Computed values

ordered In0.4Ga0.2Al0.4As (space group #119) by PET-MAD-S 1.6 (machine-learned potential) => unit cell volume 499.9 Å³, number of atoms in the cell 20, volume per atom 24.99 Å³
CaCu2In (space group #51) by r2SCAN+D4 => unit cell volume 150.7 Å³, number of formula units Z 2
PtCo2CuRu4 (space group P4mm) by PBEsol => unit cell volume 100.7 Å³, number of formula units Z 1, volume per atom 12.58 Å³
high-temperature Ru2Ge3 by LAK => unit cell volume (Z = 4) 315.4 Å³
Rb2HgCd2Te4 (space group #72) by r2SCAN+rVV10 => unit cell volume (Z = 4) 1300 Å³
Mg10Al3Sn (space group #8) by PBE => unit cell volume 616.5 Å³, number of atoms in the cell 28
Cu3AgGe4P4S4 (space group #160) by r2SCAN => unit cell volume (hexagonal axes) 932.4 Å³, number of atoms in the cell 48
LiAlS2 (space group #164) by PET-OMAD-S (machine-learned potential) => unit cell volume (Z = 1) 62.29 Å³
hexagonal ReB2 (space group #194) by SevenNet-l3i5 (machine-learned potential) => unit cell volume 55.26 Å³, number of atoms in the cell 6
SiS2-type BeBr2 by PBE+D3(BJ) => unit cell volume (12 atoms) 318.3 Å³
Tb2Co7B3 (space group P6/mmm) by PBE => unit cell volume (Z = 2) 279.1 Å³
TiVSnC (space group #186) by r2SCAN+rVV10 => unit cell volume (8 atoms) 112.4 Å³, volume per atom 14.05 Å³
L11 NiCu (space group #166) by PBEsol => unit cell volume (hexagonal axes) 64.43 Å³, number of formula units Z 3, volume per atom 10.74 Å³
MnNbO3 (space group #167) by PBEsol => unit cell volume (hexagonal axes, Z = 6) 342.1 Å³
ordered In0.5Ga1.5NSb (space group #160) by PET-MAD-S 1.6 (machine-learned potential) => unit cell volume (hexagonal axes) 491.3 Å³, number of atoms in the cell 24
TiMnIr2 (space group #225) by r2SCAN => unit cell volume (16 atoms) 231.7 Å³
HfNb3Sn2C2 (space group #156) by r2SCAN => unit cell volume 129.5 Å³, number of atoms in the cell 8, volume per atom 16.19 Å³
GeSi2N4 (space group I-42d) by GFN1-xTB (tight binding) => unit cell volume (Z = 4) 305.4 Å³
V6Mo3Ti2Cr (space group #71) by HSE03 => unit cell volume (Z = 2) 337.4 Å³
Ta7V12WS38 (space group #143) by r2SCAN => unit cell volume (58 atoms) 1128 Å³, volume per atom 19.44 Å³
Hg3Au2S4 (space group #121) by r2SCAN+rVV10 => unit cell volume (Z = 2) 450.5 Å³
Co5Ni7 (space group #65) by PBEsol => unit cell volume (Z = 2) 249.3 Å³
In4AlN5 (space group #36) by r2SCAN+rVV10 => unit cell volume 570.0 Å³, number of formula units Z 4
TiHf2TaSi4 (space group #47) by PBEsol => unit cell volume (Z = 1) 127.2 Å³
Mg3Se2S (space group #9) by HSE06 => unit cell volume 601.4 Å³, number of atoms in the cell 24
Hf3NbO8 (space group #115) by PBE => unit cell volume 132.9 Å³, number of formula units Z 1
B19 VPt by PBEsol => unit cell volume (Z = 2) 55.37 Å³
Ti3Ni2Cu (space group #164) by PBEsol => unit cell volume 80.43 Å³, number of formula units Z 1, volume per atom 13.41 Å³
InGa2Al3As6 (space group #146) by MS1 => unit cell volume (hexagonal axes) 862.0 Å³, number of atoms in the cell 36, volume per atom 23.94 Å³
MgTe (space group R-3) by r2SCAN+rVV10 => unit cell volume (hexagonal axes) 1352 Å³, number of atoms in the cell 36, volume per atom 37.56 Å³
Ti4Nb3 (space group #139) by r2SCAN => unit cell volume (14 atoms) 247.5 Å³, volume per atom 17.68 Å³
Cs2CuSbCl6 (space group Fm-3m) by r2SCAN => unit cell volume (Z = 4) 1124 Å³